Within r2SCAN+U, Ce₂Br₃Cl₂ (C2/m) is found to have an energy above hull (E_hull) of 8 meV per atom and a ρ of 4.58 g cm⁻³.

In₅LaCa₄ (P4/mmm) was studied in DFT (r2SCAN), where its number of 5p electrons per indium atom in filled states equals 2.6 and its band center ε_5p − EF of occupied In states equals -1.55 eV.

Hole transport in CuAu-ordered AlCuSe₂ (P4̄m2) was studied in r2SCAN + SOC, where its (S²σ/τ)_max at T = 300 K subject to abs(S) ≥ 100 μV/K equals 11 ×10¹⁰ W/(m K² s).

Within r2SCAN+rVV10, NbS3 (P21/m) is found to have an average imaginary part of the interband relative permittivity (800–2500 nm) of 5.7.

The (100) surface of Mn3Co4Ga (I4/mmm) (slab: large) was studied in DFT (r2SCAN), where its ΔE_C* (r2SCAN) equals 1.076 eV.

CaRhSbO6 (P-31c) was studied in DFT (r2SCAN), where its unsigned quadrupole coupling constant (QCC) of O equals 5.08 MHz and its highest NQR transition frequency for O equals 1.38 MHz.

Rb₃KC₂O₆ (P3̄m1) was studied in DFT (r2SCAN), where its formation energy per atom equals -1.89 eV atom⁻¹.

MoRhPdPt (P4mm) was studied in DFT (r2SCAN), where its electric field gradient Vzz at Pd equals 1.32 ×10²¹ V/m², its EFG asymmetry parameter η at the Pd site equals 0.00, its unsigned quadrupole coupling constant (QCC) of Pd equals 21.1 MHz and its highest NQR transition frequency for Pd equals 6.33 MHz.